Computed values

With r²SCAN+rVV10, we obtain for the In-Ga-Bi compound In3Ga2Bi4 in C2/m, No. 12 a cell volume V of 504.0 Å³ and a number of atoms in the cell of 18. Calculations on the Nb-V-Fe compound NbVFe2 in P4/mmm, No. 123 with DFT (r2SCAN) yield a cell volume V of 54.64 Å³, a number of formula units Z of 1 and a volume per atom of 13.66 Å³. Calculations on tetragonal scheelite VBiO4 with hybrid DFT (HSE06) yield a cell volume V (Z = 4) of 303.7 Å³. With GFN1-xTB (tight binding), we obtain for the gallium aluminum phosphide Ga2AlP3 in I-4m2, No. 119 a cell volume V of 265.2 Å³ and a number of formula units Z of 2. With Stillinger-Weber (force field), we obtain for HgCd7SeTe7 in Pmm2, No. 25 a cell volume V of 530.6 Å³ and a number of formula units Z of 1. Calculations on GeS2 in P21/c, No. 14 with r²SCAN+D3(BJ) yield a cell volume V of 291.0 Å³ and a number of atoms in the cell of 12. Calculations on ordered Hf0.5Ti0.5O2 in C2/m, No. 12 with DFT (PBEsol) yield a cell volume V (24 atoms) of 303.1 Å³. With PBE+D3(BJ), we obtain for SbTaC2 in P63mc a cell volume V (8 atoms) of 141.4 Å³. Calculations on the indium vanadium telluride In2V2Te5 in P-6m2, No. 187 with r²SCAN+rVV10 yield a cell volume V of 270.8 Å³ and a number of atoms in the cell of 9. Calculations on LiRbTe in F-43m with DFT (PBEsol) yield a cell volume V of 460.7 Å³, a number of atoms in the cell of 12 and a volume per atom of 38.39 Å³. With DFT (PBEsol), we obtain for Ti2GeSi3 in Pmm2, No. 25 a cell volume V of 85.71 Å³ and a number of formula units Z of 1. Calculations on CdZn3Se3Te in Cm with WC yield a cell volume V of 413.9 Å³, a number of formula units Z of 2 and a volume per atom of 25.87 Å³. Calculations on MoMgCaBaO6 in F-43m, No. 216 with hybrid DFT (HSE06) yield a cell volume V of 498.6 Å³, a number of atoms in the cell of 40 and a volume per atom of 12.47 Å³. Calculations on the rubidium manganese indium iodide RbMnInI4 in P21/m, No. 11 with r²SCAN+U+rVV10 yield a cell volume V (14 atoms) of 578.5 Å³. With DFT (r2SCAN), we obtain for the sodium strontium aluminum phosphide NaSr2AlP3 in C2/m, No. 12 a cell volume V (Z = 8) of 1345 Å³ and a volume per atom of 24.01 Å³. Calculations on the cesium gold selenide CsAuSe in Cmcm, No. 63 with hybrid DFT (HSE06) yield a cell volume V of 460.8 Å³ and a number of atoms in the cell of 12. Calculations on InPS4 in I-4, No. 82 with vdW-DF-cx yield a cell volume V of 285.2 Å³, a number of atoms in the cell of 12 and a volume per atom of 23.77 Å³. Calculations on La4Sb3 in I-43d with DFT (PBEsol) yield a cell volume V (Z = 4) of 875.8 Å³. Calculations on MgZnSe2 in R3m with DFT (PBE) yield a cell volume V (hexagonal axes) of 302.3 Å³ and a number of atoms in the cell of 12. Calculations on the Fe-Ir-Al-Sn compound Fe12Ir2AlSn in P2/m, No. 10 with hybrid DFT (HSE06) yield a cell volume V of 213.7 Å³ and a number of formula units Z of 1. With hybrid DFT (HSE06), we obtain for Sc2CuAsS2 in I-4m2, No. 119 a cell volume V of 281.3 Å³ and a number of atoms in the cell of 12. Calculations on Sc4InN5 in R-3m with SevenNet-l3i5+D3(BJ) (machine-learned potential) yield a cell volume V (hexagonal axes) of 345.4 Å³ and a number of formula units Z of 3. Calculations on GaAlAsSb in P3m1 with PBE+D3(BJ) yield a cell volume V (4 atoms) of 105.9 Å³. With DFT (r2SCAN), we obtain for the lead aluminum osmium oxide PbAlOsO6 in P312, No. 149 a cell volume V of 114.9 Å³, a number of formula units Z of 1 and a volume per atom of 12.77 Å³.